DFT results

Q: What does r2SCAN give for the (001) surface of ThAu2InAl intermetallic [Pnma] (remark: on (001), N next to Th, H to Au and Th)?
A: The dissociation barrier of adsorbed NH3 (r2SCAN) is 0.75 eV, the energy of dissociatively adsorbed NH3 with adjacent fragments, using the r²SCAN functional is -1.63 eV and the NH3 dissociation TS energy (r2SCAN) is -0.48 eV.

Task: estimate the r2SCAN result for the (010) surface of Ba6ZnSnO2 [Imm2] (remark: on (010), N next to Ba, H to Ba and O).
Answer: dissociation barrier of adsorbed NH3 (r2SCAN) 0.21 eV and NH3 dissociation TS energy (r2SCAN) -0.29 eV